Calculated properties

BaMnGa₂Ge [P4/mmm, No. 123] by r²SCAN → largest spin moment within a sphere 2.50 μB
UWC₂ [Pnma, No. 62] by r²SCAN → largest spin moment within a sphere 1.01 μB, best other order less best altermagnet -6.0 meV per magnetic atom